Simulation summary

[LDA] wurtzite indium monoantimonide: unit cell volume = 134.0 Å³, number of formula units Z = 2
[PBEsol] La₂NiGaSi₂ [Imm2]: volume of the conventional unit cell (Z = 2) = 249.7 Å³
[r2SCAN+rVV10] thallium(I) hexanitrocobaltate(III) [Fm3̄]: unit cell volume (Z = 4) = 1175 Å³, volume per atom = 13.35 Å³
[r²SCAN] EuCa₃Zn₂ [P4mm]: unit cell volume (6 atoms) = 184.2 Å³, volume per atom = 30.70 Å³
[PBEsol] MnCuZn₆ [P4/mmm] (remark: doubtful: it relaxed to a cell whose proportions differ from the given one's by over 8%): unit cell volume (8 atoms) = 104.8 Å³
[PBEsol] Ca3ZrHf2O9 [P4/mmm]: volume of the unit cell = 204.0 Å³, number of formula units Z = 1, volume per atom = 13.60 Å³
[r²SCAN] Zr₄Pt₂Pd₂AlGa₃ [Imm2]: unit cell volume (24 atoms) = 411.9 Å³, volume per atom = 17.16 Å³
[SevenNet-0 (machine-learned potential)] RbZn₂BO₃Cl₂ [R32]: unit-cell volume (hexagonal axes) = 608.1 Å³, number of atoms in the cell = 27
[SevenNet-0 (machine-learned potential)] AgSnZnMnSe₄ [C2]: cell volume (16 atoms) = 436.7 Å³
[r²SCAN] CdSe [R3m]: conventional cell volume (hexagonal axes) = 692.5 Å³, number of atoms in the cell = 24, volume per atom = 28.85 Å³
[r²SCAN] Ta8VC4S8 [R-3m]: unit cell volume (hexagonal axes) = 984.1 Å³, number of atoms in the cell = 63
[rev-vdW-DF2] Ni₅AlS₂ [I4/mmm]: unit cell volume = 216.6 Å³, number of formula units Z = 2